magnesium indium gallium sulfide (MgInGaS₄) in I4̄ by r²SCAN+U, scaled to measurement → Mn²⁺ luminescence energy from r2SCAN+U 2.12 eV
intermetallic Ti₈Fe₃Ag in P4/mmm by LDA → DOS within ~0.4 eV of EF 0.942 states/eV per atom
barium magnesium iron hydride (BaMg₂FeH₈) in P3̄m1, 300 K by r2SCAN → third- to second-order force ratio F3/F2 in percent at classical thermal displacements 19
PrNbO₄(221̄)/RbLuS₂(0001) interface by r²SCAN+rVV10 → ideal work of separation (W_sep) 0.24 J m-2, shortest film–substrate distance 2.91 Å, interfacial dipole 1.44 eV